intermetallic LaSc [P4/mmm]
functional: DFT (r2SCAN)
ε_1 at 633 nm: -7.7
imaginary permittivity ε″ at 633 nm: 20

Co6Ir4Zn2Ga7Al [C2/m], (001)-oriented surface
functional: DFT (PBEsol)
E_surf: 1.83 J/m2

intermetallic Fe2Rh3Cu [P4/mmm]
functional: DFT (r2SCAN)
avg. Bader vol. (Fe): 10.1 Å^3
avg. Bader vol. (Rh): 16.0 Å^3
avg. Bader vol. (Cu): 10.8 Å^3

intermetallic BaAg2In9 [P6/mmm]
functional: DFT (r2SCAN)
ρλ along the worst axis: 14.9 ×10⁻¹⁶ Ω m²